LaPd2Tl in Fm-3m
functional: r2SCAN meta-GGA
volume of the unit cell: 347.5 Å³
number of atoms in the cell: 16

ScAgTe2 in P3m1, #156
functional: HSE06 hybrid DFT
unit cell volume: 117.3 Å³
number of formula units Z: 1
volume per atom: 29.32 Å³